Simulation summary

1. tetragonal Ni2PdCu2 (space group I4/mmm): r2SCAN (remark: the magnetic order is undecided) total magnetic moment 0.00 μB/formula unit
2. monoclinic Mg3VO4 (space group P2/c): r²SCAN+U total magnetic moment 0.00 μB per formula unit
3. Ta19Nb4Pb2 (space group P4/mmm): r2SCAN total spin moment 0.00 μB/formula unit
4. cubic K2MnI6 (space group Fm-3m): vdW-DF2 (remark: another spin order may be lower) magnetic moment per formula unit 3.16 μB
5. monoclinic Eu(OH)2I (space group P21/m): r²SCAN+rVV10 (remark: the magnetic order is undecided) total spin moment 6.21 μB per formula unit
6. CeIrCoO6 (space group P312): PBEsol+SOC (remark: doubtful; another spin order may be lower) total spin moment per formula unit 0.93 μB
7. MgMnZn4 (space group F-43m): r2SCAN total magnetic moment 0.00 μB/formula unit
8. tetragonal Ni3Fe (space group P4/mmm): PBEsol+SOC magnetic moment 4.40 μB/formula unit